Within PBEsol, InAl3Sb2As2 (Amm2) is found to have a volume of the unit cell of 434.2 Å³ and a number of formula units Z of 2. TlTaS3 (Pnma) was studied in MACE-MPA-0 (machine-learned potential) (remark: doubtful: it relaxed to a cell whose proportions differ from the given one's by over 8%), where its volume of the unit cell (Z = 4) equals 481.8 Å³. Within PBE, TlTaO4 (Cmc21) is found to have a volume of the unit cell of 343.5 Å³ and a number of atoms in the cell of 24. Ca3AsI3 (Pm-3m) was studied in PBEsol, where its volume of the unit cell equals 232.2 Å³ and its number of atoms in the cell equals 7.